Simulation summary

Formula  Symmetry  System  Theory  Remark  Result
BaIrGa3  Imma, No. 74  -  r²SCAN  -  formation energy per atom -0.59 eV atom⁻¹
ordered PbS0.5Te0.5  Cmmm, No. 65  -  WC  doubtful: it includes the strain energy of another functional's geometry  energy relative to the I41/amd ordering -27.80 meV per atom
Ba(NH3)(BH4)2 (100)  Pnma, No. 62  terminated by 2 H (out of H2B), with B (out of H2B) and H beneath, from the bulk band edges  r²SCAN  -  surface IP 7.73 eV
Cu2WO4 (010)  P-1, No. 2  terminated by half a layer of O, with half a layer of O and CuW beneath  r²SCAN  -  average surface stress (fxx + fyy)/2 (positive in tension) 0.4 N/m
LaPtAs  P63/mmc, No. 194  -  r²SCAN  -  lattice parameter a 4.368 Å; lattice parameter c 8.198 Å; mass density 10.03 g/cm3; mean distance to the closest neighbouring atom 2.764 Å
Mn3Ir4Al  Pmmm, No. 47  -  r²SCAN  -  C44 92.9 GPa; C55 149 GPa; C66 153 GPa
orthorhombic perovskite cadmium hafnate  -  -  r2SCAN shifted to the HSE06 gap  -  direct absorption onset at α = 1 μm⁻¹ 4.25 eV; theoretical optical absorption onset relative to Eg 0.20 eV; direct absorption onset at α = 10 μm⁻¹ 5.09 eV; optical absorption coefficient for vertical transitions at a wavelength of 589 nm 0.00 per μm; ideal solar conversion efficiency of a 0.5 micron thick PV cell without phonon-assisted absorption 0.0 %
Dy3BeCrS7  P63, No. 173  -  r²SCAN  -  shortest Be–S bond length 2.11 Å; shortest Cr–S bond length 2.39 Å; shortest Dy–S bond length 2.66 Å
V2MoMn  Fm-3m  -  r²SCAN  -  net magnetization 0.098 T; degree of spin polarisation at the Fermi energy -23 %
rutile palladium(IV) oxide (001)  -  terminated by half a layer of PdO2, with PdO2 beneath  r²SCAN  -  E_vac − EF 5.93 eV
K2LiInAs2  Cmce  self-trapped hole  r2SCAN+rVV10  no self-trapped carrier was found  trapping energy 0.00 eV
C10H7F2N3O  P-1, No. 2  -  r2SCAN+rVV10 shifted to the HSE06 gap  -  direct absorption onset at α = 1 μm⁻¹ 4.37 eV; theoretical optical absorption onset relative to Eg 0.14 eV; direct absorption onset at α = 10 μm⁻¹ 4.45 eV; optical absorption coefficient for vertical transitions at a wavelength of 589 nm 0.00 per μm; ideal solar conversion efficiency of a 0.5 micron thick PV cell without phonon-assisted absorption 0.0 %